Computed values

r2SCAN gives Be4Pd5P in No. 38 a volume of the conventional unit cell of 488.4 Å³, a number of formula units Z of 4 and a volume per atom of 12.21 Å³.

PBEsol gives Re3Nb2Ta2 in No. 139 a volume of the conventional unit cell (Z = 2) of 226.4 Å³.

HSE06 gives MoGeAs in No. 12 a cell volume of 397.7 Å³, a number of atoms in the cell of 24 and a volume per atom of 16.57 Å³.

r2SCAN gives Ga2Al4P3Bi3 in No. 115 a unit cell volume (Z = 1) of 308.2 Å³.

EAM (force field) predicts that Al2Ag3Cu3Ni2 in No. 6 has a volume of the unit cell (Z = 1) of 145.1 Å³ and a volume per atom of 14.51 Å³.

WC predicts that Au3Ta in No. 221 has a volume of the conventional unit cell (4 atoms) of 70.29 Å³.

optB88-vdW predicts that Cd2SeTe in No. 115 has a conventional cell volume of 132.4 Å³, a number of atoms in the cell of 4 and a volume per atom of 33.09 Å³.

r²SCAN+SOC gives ZnHg2PbTe4 in No. 156 a unit-cell volume of 288.1 Å³, a number of atoms in the cell of 8 and a volume per atom of 36.02 Å³.

r2SCAN predicts that CaZrRuO6 in P-31c has a volume of the unit cell of 238.0 Å³ and a number of formula units Z of 2.

PBEsol predicts that HgMgTe2 in No. 227 has a unit cell volume of 1718 Å³ and a number of formula units Z of 16.

HSE03 gives Pd5Al7 in I4mm a volume of the conventional unit cell of 397.7 Å³ and a number of atoms in the cell of 24.

r²SCAN+rVV10 predicts that TiInSc7Mg2Te14Se2 in No. 160 has a cell volume (hexagonal axes, Z = 3) of 2454 Å³.